YNiBC(001) surface (P4/nmm), outermost layer YC, subsurface B by r2SCAN → tensile surface stress averaged over directions 3.4 N/m
zirconium manganese germanide (ZrMn6Ge6) (P6/mmm), (10-11)-oriented surface, outermost layer 2 Ge, subsurface 3 Mn by r2SCAN → tensile surface stress averaged over directions 0.8 N/m
monoclinic AgO(10-1) surface, outermost layer O, subsurface 2 Ag by r2SCAN → tensile surface stress averaged over directions 0.4 N/m
vanadium phosphide (VP4) (C2/c), (110)-oriented surface, outermost layer half a plane of P, subsurface P by r2SCAN → tensile surface stress averaged over directions 3.2 N/m
Bi2AlSe2BrCl4(010) surface (P-1), outermost layer half a plane of Br, subsurface Cl by r2SCAN+rVV10 → tensile surface stress averaged over directions 0.0 N/m
bismuth tungsten oxide (Bi2W2O9) (Pbcn), (010)-oriented surface, outermost layer 2 O, subsurface 4 O by r2SCAN → tensile surface stress averaged over directions 0.4 N/m
intermetallic Y5Ir3(10-12) surface (P63/mcm), outermost layer Ir, subsurface Y by r2SCAN → tensile surface stress averaged over directions 1.0 N/m
Ti7P4 (C2/m), (20-1) surface, ending in half a plane of Ti over P by r2SCAN → tensile surface stress averaged over directions 0.4 N/m
Ba2RuO2Se2(20-1) surface (C2/m), outermost layer Ba, subsurface O by r2SCAN → tensile surface stress averaged over directions 0.7 N/m
intermetallic Mg2AgSn(100) surface (P4/mmm), outermost layer half a plane of Mg, subsurface AgSn by r2SCAN → tensile surface stress averaged over directions 1.3 N/m
intermetallic Mg4Al(110) surface (Immm), outermost layer Mg4Al, subsurface Mg4Al by r2SCAN → tensile surface stress averaged over directions 1.0 N/m
intermetallic Co3Ni7(510) surface (C2/m), outermost layer Co3Ni7, subsurface Co3Ni7 by r2SCAN → tensile surface stress averaged over directions 2.2 N/m
rubidium calcium iron arsenide (RbCaFe4As4) (P4/mmm), (001)-oriented surface, outermost layer half a plane of Rb, subsurface As by r2SCAN → tensile surface stress averaged over directions 0.0 N/m
DyCo(CN)6 (P63/mmc), (11-20) surface, ending in 2 C over 2 N and DyCoC2N2 by r2SCAN (remark: 4f levels left out) → tensile surface stress averaged over directions 0.2 N/m
Y2ScIrGa3Ge2(010) surface (Amm2), outermost layer Y, subsurface Ge by r2SCAN → tensile surface stress averaged over directions 1.7 N/m
CaWON2 (Pmc21), (110) surface, ending in O over N by r2SCAN → tensile surface stress averaged over directions 1.9 N/m